{"formula": "ordered TiMo₀.₅W₀.₅Fe₄", "sg": "No. 156", "xc": "PET-OMat-S (machine-learned potential)", "cell volume (12 atoms) [Å³]": 147.6, "volume per atom [Å³]": 12.30}
{"formula": "Y2ScVO6", "sg": "P21/c", "xc": "PBE", "volume of the conventional unit cell [Å³]": 238.0, "number of formula units Z": 2}
{"formula": "NaTi12B6O6N6", "sg": "P-62m", "xc": "r2SCAN", "conventional cell volume (31 atoms) [Å³]": 320.2, "volume per atom [Å³]": 10.33}
{"formula": "Hg₃Se₂Te", "sg": "No. 44", "xc": "r2SCAN", "volume of the conventional unit cell [Å³]": 377.4, "number of atoms in the cell": 12}
{"formula": "Sr2HfTiO6", "sg": "Pmm2", "xc": "PBEsol", "cell volume (10 atoms) [Å³]": 129.1, "volume per atom [Å³]": 12.91}
{"formula": "Ge₅C₃", "sg": "No. 25", "xc": "PBEsol", "unit cell volume [Å³]": 112.5, "number of atoms in the cell": 8, "volume per atom [Å³]": 14.07}
{"formula": "WFeCl₆", "sg": "No. 162", "xc": "r2SCAN+U+rVV10", "conventional cell volume (Z = 1) [Å³]": 195.7, "volume per atom [Å³]": 24.46}
{"formula": "GeSi₃O₈", "sg": "No. 12", "xc": "r2SCAN", "unit cell volume [Å³]": 195.7, "number of formula units Z": 2}